We ran r2SCAN meta-GGA on Rb₂HfW₃O₁₂ (R3̄m) and found that its mean Bader charge on rubidium atoms is 0.93 e, its mean Bader charge on hafnium atoms is 2.75 e, its mean Bader charge on tungsten atoms is 3.20 e and its mean Bader charge on oxygen atoms is -1.18 e.
When Fe₃Am(BO₃)₄ (C2) is calculated with r2SCAN+U, the mean Bader charge on iron atoms is 2.02 e, the mean Bader charge on americium atoms is 2.20 e, the mean Bader charge on boron atoms is 2.42 e and the mean Bader charge on oxygen atoms is -1.49 e.
When Fe₃(PO₄)₄ (P2₁/c) is calculated with r2SCAN+U, the mean Bader charge on iron atoms is 2.07 e, the mean Bader charge on phosphorus atoms is 3.89 e and the mean Bader charge on oxygen atoms is -1.36 e.
We ran r2SCAN+rVV10 on Rb₂HgSnBr₆ (R3̄) and found that its mean Bader charge on rubidium atoms is 0.88 e, its mean Bader charge on mercury atoms is 0.74 e, its mean Bader charge on tin atoms is 1.22 e and its mean Bader charge on bromine atoms is -0.62 e.
We ran r2SCAN meta-GGA on Cs₂Ca₂P₆O₁₈·2H₂O (P2₁/c) and found that its mean Bader charge on cesium atoms is 0.92 e, its mean Bader charge on calcium atoms is 1.69 e, its mean Bader charge on hydrogen atoms is 0.63 e, its mean Bader charge on phosphorus atoms is 3.86 e and its mean Bader charge on oxygen atoms is -1.55 e.
When TlBe₂F₅ (C2/c) is calculated with r2SCAN meta-GGA, the mean Bader charge on thallium atoms is 0.92 e, the mean Bader charge on beryllium atoms is 1.78 e and the mean Bader charge on fluorine atoms is -0.90 e.
We ran r2SCAN+rVV10 on SrIrCl₆ (C2/c) and found that its mean Bader charge on strontium atoms is 1.65 e, its mean Bader charge on iridium atoms is 1.21 e and its mean Bader charge on chlorine atoms is -0.48 e.
We ran r2SCAN meta-GGA on Sc₂FeGa₈ (P4/mmm) and found that its mean Bader charge on scandium atoms is 1.41 e, its mean Bader charge on iron atoms is -0.27 e and its mean Bader charge on gallium atoms is -0.32 e.
When MgNbO3F (C2/m) is calculated with r2SCAN meta-GGA, the mean Bader charge on magnesium atoms is 1.78 e, the mean Bader charge on niobium atoms is 2.81 e, the mean Bader charge on oxygen atoms is -1.24 e and the mean Bader charge on fluorine atoms is -0.87 e.
When K₄IO₆ (R3̄c) is calculated with r2SCAN meta-GGA, the mean Bader charge on potassium atoms is 0.86 e, the mean Bader charge on iodine atoms is 3.59 e and the mean Bader charge on oxygen atoms is -1.17 e.
We ran r2SCAN meta-GGA on PdGa₅ (I4/mcm) and found that its mean Bader charge on palladium atoms is -0.89 e and its mean Bader charge on gallium atoms is 0.18 e.
We ran r2SCAN meta-GGA on CaLaGa₃OS₆ (P2₁) and found that its mean Bader charge on calcium atoms is 1.59 e, its mean Bader charge on lanthanum atoms is 2.04 e, its mean Bader charge on gallium atoms is 1.42 e, its mean Bader charge on oxygen atoms is -1.35 e and its mean Bader charge on sulfur atoms is -1.09 e.
We ran r2SCAN meta-GGA on UNpSbN₂ (I4mm) and found that its mean Bader charge on uranium atoms is 2.14 e, its mean Bader charge on neptunium atoms is 1.93 e, its mean Bader charge on antimony atoms is -1.10 e and its mean Bader charge on nitrogen atoms is -1.49 e.
We ran r2SCAN+rVV10 on Al3(PO4)2F3·7H2O (P-1) and found that its mean Bader charge on aluminum atoms is 2.63 e, its mean Bader charge on hydrogen atoms is 0.65 e, its mean Bader charge on phosphorus atoms is 3.91 e, its mean Bader charge on oxygen atoms is -1.47 e and its mean Bader charge on fluorine atoms is -0.89 e.
We ran r2SCAN meta-GGA on Co3GeN (Cmcm) and found that its mean Bader charge on cobalt atoms is 0.44 e, its mean Bader charge on germanium atoms is -0.07 e and its mean Bader charge on nitrogen atoms is -1.25 e.
When TaPdTe₂ (P2₁/c) is calculated with r2SCAN+rVV10, the mean Bader charge on palladium atoms is -0.54 e, the mean Bader charge on tantalum atoms is 1.27 e and the mean Bader charge on tellurium atoms is -0.37 e.
We ran r2SCAN meta-GGA on Zr₅TiIn₃ (P6₃/mcm) and found that its mean Bader charge on zirconium atoms is 0.81 e, its mean Bader charge on titanium atoms is 0.47 e and its mean Bader charge on indium atoms is -1.51 e.
We ran r2SCAN+rVV10 on K2TiSnCl8 (P2/m) and found that its mean Bader charge on potassium atoms is 0.86 e, its mean Bader charge on titanium atoms is 2.09 e, its mean Bader charge on tin atoms is 1.43 e and its mean Bader charge on chlorine atoms is -0.65 e.
When Cs₅PtAs₂ (P6₃/mmc) is calculated with r2SCAN+rVV10, the mean Bader charge on cesium atoms is 0.66 e, the mean Bader charge on platinum atoms is -0.88 e and the mean Bader charge on arsenic atoms is -1.21 e.
We ran r2SCAN+rVV10 on Rb₃BAs₂ (C2/c) and found that its mean Bader charge on rubidium atoms is 0.76 e, its mean Bader charge on boron atoms is -0.29 e and its mean Bader charge on arsenic atoms is -1.00 e.
We ran r2SCAN meta-GGA on NiCu₂Ga₈ (C2/m) and found that its mean Bader charge on nickel atoms is -0.56 e, its mean Bader charge on copper atoms is -0.35 e and its mean Bader charge on gallium atoms is 0.16 e.
We ran r2SCAN meta-GGA on Ca₂NiAs₂ (C2/m) and found that its mean Bader charge on calcium atoms is 1.41 e, its mean Bader charge on nickel atoms is -0.37 e and its mean Bader charge on arsenic atoms is -1.23 e.
When BaAg2ThI8 (P-1) is calculated with r2SCAN+rVV10, the mean Bader charge on silver atoms is 0.35 e, the mean Bader charge on barium atoms is 1.52 e, the mean Bader charge on thorium atoms is 2.24 e and the mean Bader charge on iodine atoms is -0.56 e.
We ran r2SCAN meta-GGA on Ba₃Sn₁₁ (Immm) and found that its mean Bader charge on barium atoms is 1.26 e and its mean Bader charge on tin atoms is -0.34 e.
When Fe₃Ni (Immm) is calculated with r2SCAN meta-GGA, the mean Bader charge on iron atoms is 0.14 e and the mean Bader charge on nickel atoms is -0.41 e.
When SnTeSe4 (C2/m) is calculated with r2SCAN+rVV10, the mean Bader charge on tin atoms is 1.34 e, the mean Bader charge on tellurium atoms is 0.90 e and the mean Bader charge on selenium atoms is -0.56 e.
We ran r2SCAN meta-GGA on NbRhPdAu (I4̄m2) and found that its mean Bader charge on niobium atoms is 1.51 e, its mean Bader charge on rhodium atoms is -0.45 e, its mean Bader charge on palladium atoms is -0.41 e and its mean Bader charge on gold atoms is -0.65 e.
When Ni2Co3Te3O16 (Cm) is calculated with r2SCAN+U, the mean Bader charge on nickel atoms is 1.39 e, the mean Bader charge on cobalt atoms is 1.57 e, the mean Bader charge on tellurium atoms is 3.32 e and the mean Bader charge on oxygen atoms is -1.09 e.
When BaCaMg (P4/nmm) is calculated with r2SCAN meta-GGA, the mean Bader charge on barium atoms is 0.97 e, the mean Bader charge on calcium atoms is 0.95 e and the mean Bader charge on magnesium atoms is -1.92 e.
When RhPdZn₂ (Fm3̄m) is calculated with r2SCAN meta-GGA, the mean Bader charge on rhodium atoms is -0.50 e, the mean Bader charge on palladium atoms is -0.45 e and the mean Bader charge on zinc atoms is 0.48 e.
We ran r2SCAN meta-GGA on Tl₂CaHfO₆ (R3) and found that its mean Bader charge on thallium atoms is 1.57 e, its mean Bader charge on calcium atoms is 1.61 e, its mean Bader charge on hafnium atoms is 2.71 e and its mean Bader charge on oxygen atoms is -1.24 e.
We ran r2SCAN+rVV10 on C₁₀H₈N₂O₈ (P2₁/c) and found that its mean Bader charge on carbon atoms is 0.60 e, its mean Bader charge on hydrogen atoms is 0.52 e, its mean Bader charge on oxygen atoms is -1.09 e and its mean Bader charge on nitrogen atoms is -0.73 e.